With WC, we obtain for AlBCu2Se4 (I-4) a volume of the unit cell (Z = 2) of 303.6 Å³ and a volume per atom of 18.98 Å³.

With MACE-MPA-0 (machine-learned potential), we obtain for alpha-cristobalite SiO2 (P41212) a volume of the unit cell of 186.1 Å³, a number of formula units Z of 4 and a volume per atom of 15.51 Å³.

With DFT-r2SCAN, we obtain for B2MoSc (Amm2) a volume of the unit cell (8 atoms) of 91.27 Å³.

With DFT (LDA), we obtain for AlAs3In3Sb (Amm2) a volume of the unit cell of 447.1 Å³, a number of formula units Z of 2 and a volume per atom of 27.94 Å³.

With TPSS, we obtain for Mo3Ni (Pm-3m) a volume of the unit cell (4 atoms) of 57.29 Å³ and a volume per atom of 14.32 Å³.

With r2SCAN+rVV10, we obtain for AsSSbTe (P21/m) a volume of the unit cell (8 atoms) of 221.3 Å³.

Calculations on BiNi3Sn3 (Cm) with vdW-DF2 yield a volume of the unit cell of 309.0 Å³ and a number of formula units Z of 2.

Calculations on In3GaN4 (P3m1) with optB88-vdW yield a volume of the unit cell (8 atoms) of 122.4 Å³ and a volume per atom of 15.30 Å³.

With DFT-r2SCAN, we obtain for AlFO2Sr (P3) a volume of the unit cell of 415.8 Å³, a number of atoms in the cell of 30 and a volume per atom of 13.86 Å³.

With MACE-MPA-0 (machine-learned potential), we obtain for CdLa2O2Sb2Zn (P-4m2) a volume of the unit cell of 179.3 Å³, a number of formula units Z of 1 and a volume per atom of 22.41 Å³.

Calculations on InGaY4Sb6 (Cm) with DFT-PBEsol yield a volume of the unit cell of 806.1 Å³ and a number of atoms in the cell of 24.

Calculations on CGe9 (R3m) with GFN1-xTB (tight binding) yield a volume of the unit cell (hexagonal axes, 30 atoms) of 661.4 Å³.

With DFT-PBEsol, we obtain for AgLi2S2Se2Ta (Fmm2) a volume of the unit cell (Z = 4) of 737.2 Å³.

With DFT-PBE, we obtain for titanium orthosilicate (F-43m) a volume of the unit cell (24 atoms) of 501.6 Å³ and a volume per atom of 20.90 Å³.

With PBEsol+D3, we obtain for AsBiSe2Te (R3m) a volume of the unit cell (hexagonal axes) of 384.6 Å³ and a number of atoms in the cell of 15.

With vdW-DF2, we obtain for La2WN4 (Fddd) a volume of the unit cell (56 atoms) of 1033 Å³ and a volume per atom of 18.44 Å³.

Calculations on Ag3Ni5 (Cmmm) with PET-OMat-S (machine-learned potential) yield a volume of the unit cell of 212.5 Å³ and a number of formula units Z of 2.

With vdW-DF2, we obtain for Heusler Mn2VGa (Fm-3m) a volume of the unit cell (Z = 4) of 208.3 Å³.

With DFT-r2SCAN, we obtain for Na2UO4 (Pbam) a volume of the unit cell (14 atoms) of 193.5 Å³ and a volume per atom of 13.82 Å³.

With DFT-r2SCAN, we obtain for HfTa5Ru6 (Cmmm) a volume of the unit cell of 383.0 Å³ and a number of formula units Z of 2.

With DFT-r2SCAN, we obtain for Zr5S8 (R-3m) a volume of the unit cell (hexagonal axes, Z = 3) of 824.2 Å³.

With DFT-HSE06, we obtain for In2SnS (I-42d) a volume of the unit cell (16 atoms) of 495.6 Å³.

With DFT-PBEsol, we obtain for In6AlSb2As5 (Cm) a volume of the unit cell (Z = 2) of 812.8 Å³.

With DFT-r2SCAN, we obtain for Ag2O4PbSn (P-6m2) a volume of the unit cell (8 atoms) of 134.0 Å³.

With DFT-PBE, we obtain for GeMgSeTe (P4/mmm) a volume of the unit cell of 98.10 Å³ and a number of formula units Z of 1.

With vdW-DF2, we obtain for PtS6Se2Zr3 (R-3m) a volume of the unit cell (hexagonal axes) of 907.7 Å³ and a number of formula units Z of 3.

With PET-MAD-S 1.6 (machine-learned potential), we obtain for BaF8Pb2Ra (P4/mmm) a volume of the unit cell (Z = 1) of 228.6 Å³ and a volume per atom of 19.05 Å³.

Calculations on BaSrSn4O6 (Amm2) with DFT-HSE06 yield a volume of the unit cell of 476.3 Å³ and a number of formula units Z of 2.

With r2SCAN+U+rVV10, we obtain for Fr2KMoCl6 (Fm-3m) a volume of the unit cell of 1260 Å³, a number of formula units Z of 4 and a volume per atom of 31.49 Å³.

With r2SCAN+rVV10, we obtain for NiPdSi4 (R-3m) a volume of the unit cell (hexagonal axes, Z = 3) of 259.8 Å³ and a volume per atom of 14.43 Å³.

With PET-OMAD-S (machine-learned potential), we obtain for TiTe2 (Fd-3m) a volume of the unit cell of 1245 Å³ and a number of atoms in the cell of 48.

With DFT-HSE06, we obtain for AlIn3NP3 (P3m1) a volume of the unit cell of 173.1 Å³ and a number of atoms in the cell of 8.